When the 119Sn Mössbauer resonance in Ga2 Sn1 Zn2 (#139) is calculated with DFT (r2SCAN), the Sn Mössbauer isomer shift with respect to CaSnO3 or SnO2 is 3.07 mm/s, the quadrupole splitting (QS) at the Sn site is -0.38 mm/s, the zz component of the Sn electric-field-gradient tensor in its principal axis system is 4.53 ×10²¹ V/m² and the EFG asymmetry parameter η at the Sn site is 0.00.
When the 119Sn Mössbauer resonance in Cu2 Sn1 Y2 (#127) is calculated with DFT (r2SCAN), the Sn Mössbauer isomer shift with respect to CaSnO3 or SnO2 is 1.76 mm/s, the quadrupole splitting (QS) at the Sn site is -0.53 mm/s, the zz component of the Sn electric-field-gradient tensor in its principal axis system is 6.38 ×10²¹ V/m² and the EFG asymmetry parameter η at the Sn site is 0.00.
When the 119Sn Mössbauer resonance in Ag5 Sn1 Zn4 (#123) is calculated with DFT (r2SCAN), the Sn Mössbauer isomer shift with respect to CaSnO3 or SnO2 is 2.66 mm/s, the quadrupole splitting (QS) at the Sn site is -0.50 mm/s, the zz component of the Sn electric-field-gradient tensor in its principal axis system is 6.04 ×10²¹ V/m² and the EFG asymmetry parameter η at the Sn site is 0.00.
When the 119Sn Mössbauer resonance in Bi2 Cu1 Se5 Sn1 (#36) is calculated with r2SCAN+rVV10, the Sn Mössbauer isomer shift with respect to CaSnO3 or SnO2 is 2.82 mm/s, the quadrupole splitting (QS) at the Sn site is -0.28 mm/s, the zz component of the Sn electric-field-gradient tensor in its principal axis system is 3.31 ×10²¹ V/m² and the EFG asymmetry parameter η at the Sn site is 0.19.
When the 119Sn Mössbauer resonance in As2 Sn2 Ti5 (#64) is calculated with DFT (r2SCAN), the Sn Mössbauer isomer shift with respect to CaSnO3 or SnO2 is 1.89 mm/s, the quadrupole splitting (QS) at the Sn site is -1.58 mm/s, the zz component of the Sn electric-field-gradient tensor in its principal axis system is 17.4 ×10²¹ V/m² and the EFG asymmetry parameter η at the Sn site is 0.77.
When the 119Sn Mössbauer resonance in half-Heusler TaRhSn is calculated with DFT (r2SCAN), the Sn Mössbauer isomer shift with respect to CaSnO3 or SnO2 is 1.39 mm/s and the quadrupole splitting (QS) at the Sn site is 0.00 mm/s.
We ran DFT (r2SCAN) on the 119Sn Mössbauer resonance in Pd1 Sn1 Yb1 (#62) and found that its Sn Mössbauer isomer shift with respect to CaSnO3 or SnO2 is 1.77 mm/s, its quadrupole splitting (QS) at the Sn site is -1.12 mm/s, its zz component of the Sn electric-field-gradient tensor in its principal axis system is 13.5 ×10²¹ V/m² and its EFG asymmetry parameter η at the Sn site is 0.20.
We ran DFT (r2SCAN) on the 119Sn Mössbauer spectrum of Sc3Au2Sn3 (P-62m) and found that its Sn Mössbauer isomer shift with respect to CaSnO3 or SnO2 is 1.98 mm/s, its quadrupole splitting (QS) at the Sn site is 0.75 mm/s, its zz component of the Sn electric-field-gradient tensor in its principal axis system is -8.91 ×10²¹ V/m² and its EFG asymmetry parameter η at the Sn site is 0.30.
When the 119Sn Mössbauer resonance in Ca2 Ga3 Pd4 Sn1 (#115) is calculated with DFT (r2SCAN), the Sn Mössbauer isomer shift with respect to CaSnO3 or SnO2 is 1.76 mm/s, the quadrupole splitting (QS) at the Sn site is 0.93 mm/s, the zz component of the Sn electric-field-gradient tensor in its principal axis system is -11.2 ×10²¹ V/m² and the EFG asymmetry parameter η at the Sn site is 0.00.
We ran DFT (r2SCAN) on the 119Sn Mössbauer resonance in Ba3 Mo1 O9 Sn2 (#12) and found that its Sn Mössbauer isomer shift with respect to CaSnO3 or SnO2 is 0.03 mm/s, its quadrupole splitting (QS) at the Sn site is 0.15 mm/s, its zz component of the Sn electric-field-gradient tensor in its principal axis system is -1.85 ×10²¹ V/m² and its EFG asymmetry parameter η at the Sn site is 0.07.
When the 119Sn Mössbauer spectrum of Cd2Sn2Sb3P (C2) is calculated with r2SCAN+rVV10, the Sn Mössbauer isomer shift with respect to CaSnO3 or SnO2 is 1.90 mm/s, the quadrupole splitting (QS) at the Sn site is 0.19 mm/s, the zz component of the Sn electric-field-gradient tensor in its principal axis system is -2.17 ×10²¹ V/m² and the EFG asymmetry parameter η at the Sn site is 0.62.
We ran DFT (r2SCAN) on the 119Sn Mössbauer spectrum of Sr2Cu4SnGe3 (P-4m2) and found that its Sn Mössbauer isomer shift with respect to CaSnO3 or SnO2 is 1.99 mm/s, its quadrupole splitting (QS) at the Sn site is 1.52 mm/s, its zz component of the Sn electric-field-gradient tensor in its principal axis system is -18.4 ×10²¹ V/m² and its EFG asymmetry parameter η at the Sn site is 0.00.
When the 119Sn Mössbauer resonance in Sb2 Sn1 Te3 (#164) is calculated with r2SCAN+rVV10, the Sn Mössbauer isomer shift with respect to CaSnO3 or SnO2 is 2.92 mm/s, the quadrupole splitting (QS) at the Sn site is -0.04 mm/s, the zz component of the Sn electric-field-gradient tensor in its principal axis system is 0.47 ×10²¹ V/m² and the EFG asymmetry parameter η at the Sn site is 0.00.
When the 119Sn Mössbauer resonance in ordered CaSn0.5Ge0.5 (#38) is calculated with DFT (r2SCAN), the Sn Mössbauer isomer shift with respect to CaSnO3 or SnO2 is 1.92 mm/s, the quadrupole splitting (QS) at the Sn site is 1.65 mm/s, the zz component of the Sn electric-field-gradient tensor in its principal axis system is -19.0 ×10²¹ V/m² and the EFG asymmetry parameter η at the Sn site is 0.56.
We ran DFT (r2SCAN) on the 119Sn Mössbauer spectrum of LaAg2GaSn (P4/nmm) and found that its Sn Mössbauer isomer shift with respect to CaSnO3 or SnO2 is 1.82 mm/s, its quadrupole splitting (QS) at the Sn site is -0.46 mm/s, its zz component of the Sn electric-field-gradient tensor in its principal axis system is 5.51 ×10²¹ V/m² and its EFG asymmetry parameter η at the Sn site is 0.00.
We ran DFT (r2SCAN) on the 119Sn Mössbauer resonance in Ag4 Ba1 Sn1 (#216) and found that its Sn Mössbauer isomer shift with respect to CaSnO3 or SnO2 is 2.28 mm/s and its quadrupole splitting (QS) at the Sn site is 0.00 mm/s.
When the 119Sn Mössbauer resonance in La8 Sb5 Sn1 (#82) is calculated with r2SCAN+rVV10, the Sn Mössbauer isomer shift with respect to CaSnO3 or SnO2 is 1.90 mm/s, the quadrupole splitting (QS) at the Sn site is -0.32 mm/s, the zz component of the Sn electric-field-gradient tensor in its principal axis system is 3.88 ×10²¹ V/m² and the EFG asymmetry parameter η at the Sn site is 0.00.
We ran DFT (r2SCAN) on the 119Sn Mössbauer resonance in Ni3 Sn1 Y4 (#25) and found that its Sn Mössbauer isomer shift with respect to CaSnO3 or SnO2 is 1.79 mm/s, its quadrupole splitting (QS) at the Sn site is -0.16 mm/s, its zz component of the Sn electric-field-gradient tensor in its principal axis system is 1.82 ×10²¹ V/m² and its EFG asymmetry parameter η at the Sn site is 0.44.
We ran r2SCAN+rVV10 on the 119Sn Mössbauer spectrum of Rb2MnSnSe4 (Fddd) and found that its Sn Mössbauer isomer shift with respect to CaSnO3 or SnO2 is 1.47 mm/s, its quadrupole splitting (QS) at the Sn site is -0.15 mm/s, its zz component of the Sn electric-field-gradient tensor in its principal axis system is 1.73 ×10²¹ V/m² and its EFG asymmetry parameter η at the Sn site is 0.48.
When the 119Sn Mössbauer resonance in Pt9 Sn1 Y2 (#123) is calculated with DFT (r2SCAN), the Sn Mössbauer isomer shift with respect to CaSnO3 or SnO2 is 1.46 mm/s, the quadrupole splitting (QS) at the Sn site is 0.06 mm/s, the zz component of the Sn electric-field-gradient tensor in its principal axis system is -0.70 ×10²¹ V/m² and the EFG asymmetry parameter η at the Sn site is 0.00.
When the 119Sn Mössbauer spectrum of In2SnSe4 (P-42m) is calculated with r2SCAN+rVV10, the Sn Mössbauer isomer shift with respect to CaSnO3 or SnO2 is 3.88 mm/s, the quadrupole splitting (QS) at the Sn site is 0.45 mm/s, the zz component of the Sn electric-field-gradient tensor in its principal axis system is -5.43 ×10²¹ V/m² and the EFG asymmetry parameter η at the Sn site is 0.00.
When the 119Sn Mössbauer resonance in C20H20S4Sn (#82) is calculated with r2SCAN+rVV10, the Sn Mössbauer isomer shift with respect to CaSnO3 or SnO2 is 1.04 mm/s, the quadrupole splitting (QS) at the Sn site is 0.27 mm/s, the zz component of the Sn electric-field-gradient tensor in its principal axis system is -3.26 ×10²¹ V/m² and the EFG asymmetry parameter η at the Sn site is 0.00.
We ran DFT (r2SCAN) on the 119Sn Mössbauer resonance in C2 S1 Sn1 V4 (#187) and found that its Sn Mössbauer isomer shift with respect to CaSnO3 or SnO2 is 2.02 mm/s, its quadrupole splitting (QS) at the Sn site is 2.30 mm/s, its zz component of the Sn electric-field-gradient tensor in its principal axis system is -27.7 ×10²¹ V/m² and its EFG asymmetry parameter η at the Sn site is 0.00.
When the 119Sn Mössbauer spectrum of KLiSnF6 (P-31c) is calculated with DFT (r2SCAN), the Sn Mössbauer isomer shift with respect to CaSnO3 or SnO2 is -0.25 mm/s, the quadrupole splitting (QS) at the Sn site is -0.18 mm/s, the zz component of the Sn electric-field-gradient tensor in its principal axis system is 2.12 ×10²¹ V/m² and the EFG asymmetry parameter η at the Sn site is 0.00.